DFT results

cubic Ba$_{2}$AlTaO$_{6}$ (Fm-3m) was studied in HSE06, where its total spin moment equals 0.00 μB/formula unit. CdZnGe2P4 (I-4) was studied in r2SCAN, where its magnetic moment per formula unit equals 0.00 μB. trigonal Li$_{2}$CrO$_{2}$ (P-3m1) was studied in HSE06 (remark: not the ground state), where its total spin moment equals 3.00 μB per formula unit. Within PBE+D3, C16 Zr$_{2}$Ni (I4/mcm) is found to have a net moment of 0.00 μB/formula unit. Within r2SCAN, monoclinic Sc$_{2}$MoO$_{6}$ (P2/c) is found to have a M$_{tot}$ of 0.00 μB per formula unit. Within MS2, cubic FeMo$_{2}$Mn (F-43m) (remark: doubtful; another spin order may be lower) is found to have a total spin moment of 3.03 μB per formula unit. Within r²SCAN+U, Ba2MnTiO5 (Ima2) is found to have a M$_{tot}$ of 0.00 μB per formula unit. tetragonal BaAg$_{2}$SiTe$_{4}$ (I-42m) was studied in r²SCAN+rVV10, where its net magnetic moment equals 0.00 μB per formula unit. Within HSE06, monoclinic TlLaO$_{3}$ (P2$_{1}$/m) is found to have a total magnetic moment per formula unit of 0.00 μB. Within r2SCAN, tetragonal CuGa (P4/mmm) is found to have a net magnetic moment of 0.00 μB per formula unit. Within r2SCAN, orthorhombic Y$_{2}$CrC$_{2}$ (Pnma) (remark: the magnetic order is undecided) is found to have a magnetic moment per formula unit of 0.00 μB. orthorhombic YFeO$_{3}$ was studied in r²SCAN+U, where its M$_{tot}$ equals 0.00 μB per formula unit. monoclinic Ba$_{2}$As$_{7}$Br (P2$_{1}$/m) was studied in r2SCAN, where its net magnetic moment equals 0.00 μB/formula unit. cubic elpasolite Cs$_{2}$KMnF$_{6}$ was studied in HSEsol, where its total magnetic moment per formula unit equals 4.0 μB. Within PBE0, Sr2GeMnO6 (P-3m1) (remark: not the ground state) is found to have a magnetic moment of 3.0 μB per formula unit. L12 MnNi$_{3}$ was studied in r2SCAN, where its total spin moment equals 5.6 μB/formula unit.